Calculations on BaLaCuSeS2 (Cmcm) with r2SCAN+rVV10 (remark: elastically unstable) yield a stiffness matrix element C44 of -12.5 GPa, a stiffness matrix element C55 of 30.0 GPa and a stiffness matrix element C66 of 39.0 GPa.
Calculations on Hf4ZrZn (P4/mmm) with r2SCAN yield a stiffness matrix element C11 of 176 GPa, a stiffness matrix element C12 of 51.4 GPa, a stiffness matrix element C13 of 87.1 GPa, a stiffness matrix element C33 of 132 GPa, a stiffness matrix element C44 of 72.8 GPa and a stiffness matrix element C66 of 32.8 GPa.
With r2SCAN, we obtain for FeCoGe4 (Cmmm) a stiffness matrix element C11 of 318 GPa, a stiffness matrix element C12 of -10.1 GPa, a stiffness matrix element C13 of 73.0 GPa, a stiffness matrix element C22 of 315 GPa, a stiffness matrix element C23 of 76.2 GPa and a stiffness matrix element C33 of 163 GPa.
With r2SCAN, we obtain for Sr2Pd2Sn (C2/c) a stiffness matrix element C46 of 0.7 GPa.